Formula	Symmetry	Theory	Result
SrCo₃Mn₄O₁₂	Im3̄	PBE+U	unit cell volume (Z = 2) 414.8 Å³; volume per atom 10.37 Å³
AgSn₂	I4/mcm	PET-OMAD-S (machine-learned potential)	unit cell volume (12 atoms) 273.7 Å³
KNaMg₂H₆	R32	r²SCAN	unit cell volume (hexagonal axes) 357.3 Å³; number of formula units Z 3
CuTi₂MoO₆	R3	r2SCAN+U	unit cell volume (hexagonal axes) 329.7 Å³; number of formula units Z 3; volume per atom 10.99 Å³
Fe₉AlGa₂	P3̄m1	SevenNet-l3i5 (machine-learned potential)	unit cell volume 146.2 Å³; number of atoms in the cell 12
Pb₃Nb₂O₈	R3̄m	vdW-DF2	unit cell volume (hexagonal axes, 39 atoms) 684.0 Å³
SnGe₂SSeTe	Cm	GGA-PBEsol	unit cell volume 578.7 Å³; number of atoms in the cell 24; volume per atom 24.11 Å³
Na₄LiSc₃F₁₄	C2/m	r²SCAN	unit cell volume (Z = 2) 583.9 Å³
Ni₂FeSb	P4/nmm	r²SCAN	unit cell volume 124.7 Å³; number of formula units Z 2
In2Al2PAs3	R3m	CHGNet 0.3.0 (machine-learned potential)	unit cell volume (hexagonal axes) 503.5 Å³; number of atoms in the cell 24
Mn₃Pd₅	P2/m	GGA-PBEsol	unit cell volume 113.1 Å³; number of formula units Z 1
PbBi₂O₆	P3̄1m	r²SCAN	unit cell volume 144.3 Å³; number of atoms in the cell 9
Rb₂KRhF₆	Fm3̄m	r²SCAN	unit cell volume 705.8 Å³; number of formula units Z 4
ordered InSb₀.₂₅As₀.₇₅	P3m1	PET-OMat-S (machine-learned potential)	unit cell volume (8 atoms) 251.1 Å³
V2SeS3H2	Pm	r2SCAN+D3(BJ)	unit cell volume 108.3 Å³; number of atoms in the cell 8
Zr₃SeS₅	R3	optPBE-vdW	unit cell volume (hexagonal axes, 27 atoms) 651.9 Å³
Li₂LaGaO₄	I4̄2m	HSE	unit cell volume 184.5 Å³; number of formula units Z 2
ThAsI	R3̄m	r2SCAN+D4	unit cell volume (hexagonal axes) 654.5 Å³; number of formula units Z 6; volume per atom 36.36 Å³
Co₆Al₅Ge	Cmmm	r²SCAN	unit cell volume (24 atoms) 274.6 Å³
GeSb₆S₁₀	R3̄m	rev-vdW-DF2	unit cell volume (hexagonal axes) 1212 Å³; number of atoms in the cell 51; volume per atom 23.77 Å³
Ti2CuB2	P4/mbm	TPSS	unit cell volume 106.4 Å³; number of atoms in the cell 10
LaFeSiH	P4/mmm	r²SCAN	unit cell volume (16 atoms) 264.8 Å³
TiGa₂Al₃	P4̄m2	r2SCAN+D3(BJ)-ATM	unit cell volume 98.10 Å³; number of formula units Z 1; volume per atom 16.35 Å³
body-centered tetragonal ZnO	-	PBE+D3(BJ)	unit cell volume 101.6 Å³; number of atoms in the cell 8